MACE-MPA-0 (machine-learned potential) gives HfTi$_2$PdNi$_3$P$_4$ in No. 6 a unit cell volume (Z = 1) of 158.6 Å³. r2SCAN+U gives La$_2$MnO$_4$ in No. 138 a unit cell volume (Z = 4) of 412.2 Å³. DFT (PBEsol) gives Sr$_2$MgAl in No. 160 a unit cell volume (hexagonal axes) of 445.8 Å³ and a number of atoms in the cell of 12. MACE-MPA-0 (machine-learned potential) predicts that BaPbNCl in Pmm2 has a unit cell volume of 117.9 Å³ and a number of atoms in the cell of 4. HSEsol gives Mg$_8$Hg$_3$SnTe$_{12}$ in No. 8 a unit cell volume (48 atoms) of 1621 Å³. PET-OMat-S (machine-learned potential) predicts that K2TlTaSe4 in I-42m has a unit cell volume of 536.5 Å³ and a number of formula units Z of 2. rSCAN gives CsScTe2 in P63/mmc a unit cell volume of 289.0 Å³ and a number of atoms in the cell of 8. r2SCAN meta-GGA gives Cd$_7$Al in No. 225 a unit cell volume (32 atoms) of 678.9 Å³ and a volume per atom of 21.22 Å³. r2SCAN meta-GGA predicts that Y$_{10}$CdAg in No. 65 has a unit cell volume (Z = 2) of 735.2 Å³ and a volume per atom of 30.63 Å³. HSE06 hybrid DFT predicts that Cd$_3$In$_2$GaP$_3$Se$_3$ in No. 8 has a unit cell volume of 627.0 Å³, a number of formula units Z of 2 and a volume per atom of 26.13 Å³. DFT (PBEsol) gives KGaBiH in No. 156 a unit cell volume of 101.6 Å³, a number of formula units Z of 1 and a volume per atom of 25.40 Å³. r2SCAN meta-GGA predicts that FeGe$_3$ in No. 2 has a unit cell volume of 126.8 Å³ and a number of atoms in the cell of 8. r2SCAN meta-GGA predicts that PdPtF$_6$ in No. 148 has a unit cell volume (hexagonal axes) of 314.2 Å³, a number of formula units Z of 3 and a volume per atom of 13.09 Å³. r2SCAN+rVV10 gives C$_{18}$H$_8$BrClF$_2$O$_3$ in No. 2 a unit cell volume (Z = 2) of 753.7 Å³. DFT (PBEsol) predicts that L10 FeNi has a unit cell volume (Z = 1) of 21.50 Å³ and a volume per atom of 10.75 Å³. HSE06 hybrid DFT gives SrB$_2$S$_4$ in No. 66 a unit cell volume (Z = 4) of 549.9 Å³.